Calculated properties

1. Ta4AlTe4Se4 [F-43m]: PBEsol cell volume V 1277 Å³, number of atoms in the cell 52
2. InBAsP [No. 25]: PBE cell volume V (4 atoms) 77.59 Å³, volume per atom 19.40 Å³
3. In2Se [No. 58]: PBEsol cell volume V (Z = 8) 657.1 Å³
4. TaMo2 [No. 139]: EAM (force field) cell volume V (Z = 2) 97.78 Å³
5. SnTiNb2S8 [C2]: r2SCAN+D3(BJ) cell volume V (Z = 2) 496.5 Å³
6. Mg3Cd3Se4Te2 [No. 156]: HSE06 cell volume V (12 atoms) 357.6 Å³
7. HfNbB2 [Amm2]: r2SCAN+rVV10 cell volume V 96.40 Å³, number of atoms in the cell 8, volume per atom 12.05 Å³
8. MoIn31Sn15SbTe16 [No. 1]: r2SCAN+rVV10 cell volume V (64 atoms) 2285 Å³